Simulation summary

| Formula | Symmetry | System | Method | Outward displacement of the outermost Pt atoms relative to the slab centre [angstrom] |
|---|---|---|---|---|
| Pt₅ZnP | P4/mmm, no. 123 | (1 0 1) surface plane, a half-occupied layer of Pt termination above Pt and Pt | r2SCAN | -0.28 |